- DyAlO3 [Pnma]: r2SCAN meta-GGA B0 213 GPa
- AgHfRbTe3 [P21/m]: Boltzmann equation in r2SCAN Wigner coherence term as a fraction of the total lattice thermal conductivity at 300 K (r2SCAN, Boltzmann transport) 11.47 %, ratio of maximum to minimum directional lattice thermal conductivity at 300 K from the Boltzmann transport equation with the r2SCAN functional 3.86, minimum principal component of κph(300 K) from the BTE at the r²SCAN level 0.37 W/mK, average frequency-normalised phonon broadening at 300 K at the r2SCAN level 4.8 %, mean phonon thermal conductivity at 300 K calculated with the r2SCAN functional 0.934 W/mK
- Hf2Rh2Sc [Cmcm]: r2SCAN meta-GGA E_form -0.76 eV/atom
- Sc5Cu2Bi [I4/mcm]: r2SCAN meta-GGA width of the energy range where the principal components of Re ε differ in sign 0.00 eV, mean interband ε″ (800–2500 nm) 36
- AmMoN3 [C2/c]: r2SCAN meta-GGA calculated energy gap including spin-orbit interaction 0.00 eV
- Tl2BaMoBr8 [P2/m]: r2SCAN+U+rVV10 magnetic moment at the Tl site -0.08 Bohr magnetons, magnetic moment at the Mo site 2.15 Bohr magnetons
- amorphous In–O (40 at.% In and 60 at.% O), boron at the indium position, mean value for the sites sampled: r2SCAN meta-GGA (remark: the same calculation in HSE06 failed its lab check; a learned potential made the glass) transition level ε(0/1+) measured from the VBM 0.24 eV
- Cu2PbSe2SiTe2 [C2]: r2SCAN+rVV10 E_form -0.23 eV/atom